Calculated properties

Rh$_{2}$SnTi [I4/mmm, no. 139], (100) surface, 6.1 Å film; HSE06; electronic density of states near the Fermi level (within about 0.2 eV): 0.430 states/eV per atom
NiPTa$_{4}$ [P4/mcc, no. 124]; r2SCAN; ε′(633 nm): 5.1; optical dielectric constant (imaginary part, 633 nm): 29
CuOSbSe$_{2}$Sr [P2$_{1}$/m, no. 11], Cu vacancy (VCu); r²SCAN with HSE06 band edges; E(0/-) - E$_{VBM}$: 0.06 eV; E$_{CBM}$ - E(0/-): 1.81 eV
FeP$_{6}$Pd [C2/m, no. 12]; r2SCAN; L* value: 75; a*: 0.00; b* coordinate in CIELAB colour space: -1; CIELAB chroma C*: 1